First-principles data

| formula | symmetry | theory | result |
|---|---|---|---|
| intermetallic V$_9$Mo$_2$ | C2/m, No. 12 | GGA-PBEsol | unit cell volume 293.5 Å³; number of atoms in the cell 22 |
| Hg2H | P-3m1 | r2SCAN meta-GGA | unit cell volume 55.05 Å³; number of formula units Z 1; volume per atom 18.35 Å³ |
| LiTaO3 | P4/mbm | r2SCAN meta-GGA | unit cell volume 113.3 Å³; number of formula units Z 2 |
| magnesium zinc iodide MgZnI$_4$ | I4$_1$/amd, No. 141 | PET-MAD-S 1.6 (machine-learned potential) | unit cell volume 817.6 Å³; number of formula units Z 4; volume per atom 34.07 Å³ |
| barium yttrium iron oxide Ba$_3$Y$_2$Fe$_3$O$_{12}$ | R3, No. 146 | r²SCAN+U | unit cell volume (hexagonal axes) 813.6 Å³; number of formula units Z 3 |
| rubidium palladium antimonide Rb$_2$PdSb$_2$ | Cmcm, No. 63 | r2SCAN meta-GGA | unit cell volume 723.6 Å³; number of atoms in the cell 20; volume per atom 36.18 Å³ |
| Sc$_2$ZrAgCu$_2$Al$_3$ | Amm2, No. 38 | r2SCAN meta-GGA | unit cell volume (Z = 2) 311.8 Å³ |
| Ag2SiS3 | P21/c | GGA-PBEsol | unit cell volume 492.5 Å³; number of atoms in the cell 24 |
| intermetallic TiV$_2$Mn | Immm, No. 71 | r2SCAN meta-GGA | unit cell volume (Z = 2) 105.4 Å³ |
| intermetallic WAl | P$\bar{6}$m2, No. 187 | AM05 | unit cell volume 30.41 Å³; number of atoms in the cell 2 |
| TaVCN | Imm2, No. 44 | GGA-PBEsol | unit cell volume 78.67 Å³; number of formula units Z 2 |
| AuBr | Fm-3m | revPBE+D3(BJ) | unit cell volume (8 atoms) 181.5 Å³; volume per atom 22.68 Å³ |
| ZrSiC2 | P3m1 | PET-OMAD-S (machine-learned potential) | unit cell volume (Z = 2) 105.6 Å³ |
| erbium(III) phosphate (ErPO$_4$) | I4$_1$/amd, No. 141 | MACE-MPA-0 (machine-learned potential) | unit cell volume (Z = 4) 288.6 Å³ |
| Y4GaSeS2 | P2/m | r2SCAN meta-GGA | unit cell volume 184.6 Å³; number of atoms in the cell 8; volume per atom 23.08 Å³ |
| Ga$_4$Te$_5$Se | P1, No. 1 | HSE06 hybrid DFT | unit cell volume 311.8 Å³; number of formula units Z 1 |
| titanium aluminum carbide Ti$_2$AlC | R$\bar{3}$m, No. 166 | r²SCAN+SOC | unit cell volume (hexagonal axes, Z = 3) 167.1 Å³; volume per atom 13.93 Å³ |
| Li2Mn3(BO3)3 | P-1 | r²SCAN+U | unit cell volume 355.6 Å³; number of atoms in the cell 34 |
| yttrium chromate(V) (YCrO$_4$) | I4$_1$/amd, No. 141 | HSEsol | unit cell volume 306.5 Å³; number of atoms in the cell 24; volume per atom 12.77 Å³ |
| intermetallic W$_2$Ni$_3$Pt$_4$ | C2/m, No. 12 | r2SCAN meta-GGA | unit cell volume (Z = 2) 246.4 Å³ |
| chalcopyrite MgSnP$_2$ | - | r2SCAN meta-GGA | unit cell volume 400.3 Å³; number of atoms in the cell 16 |
| intermetallic VCrNi$_8$ | P4/m, No. 83 | optB86b-vdW | unit cell volume (10 atoms) 107.6 Å³ |
| lead hafnium tin oxide Pb$_2$HfSnO$_6$ | P4/mmm, No. 123 | GGA-PBEsol | unit cell volume (Z = 1) 137.0 Å³; volume per atom 13.70 Å³ |
| CaCoGeSi$_2$ | I4mm, No. 107 | DFT-LDA | unit cell volume (10 atoms) 157.3 Å³ |
| Li | Im-3m | SevenNet-0 (machine-learned potential) | unit cell volume 40.29 Å³; number of atoms in the cell 2 |
| double perovskite barium indium niobate | - | GGA-PBEsol | unit cell volume (Z = 4) 565.2 Å³ |
| hcp Cu | P63/mmc | GFN1-xTB (tight binding) | unit cell volume (2 atoms) 28.01 Å³ |
| silver cadmium gallium sulfide AgCd$_2$GaS$_4$ | Pmn2$_1$, No. 31 | HSE06 hybrid DFT | unit cell volume 378.7 Å³; number of formula units Z 2 |
| NaHClF | Pmn2$_1$, No. 31 | r2SCAN meta-GGA | unit cell volume 127.5 Å³; number of formula units Z 2 |
| lithium metastannate (Li$_2$SnO$_3$) | Immm, No. 71 | r2SCAN meta-GGA | unit cell volume (12 atoms) 115.4 Å³; volume per atom 9.620 Å³ |
| scandium iron beryllium silicide Sc$_2$FeBeSi | C2/m, No. 12 | r2SCAN meta-GGA | unit cell volume 317.8 Å³; number of formula units Z 4 |
| Mg$_2$UTeO$_8$ | Cmmm, No. 65 | r2SCAN meta-GGA | unit cell volume (Z = 2) 283.4 Å³ |